DFT results

C4H6O2 in Fdd2, under an applied pressure of 2 GPa / HSE06+D3 / distance from H to its farthest first-shell neighbor: 1.092 Å / ΔV/V0: -9.542 %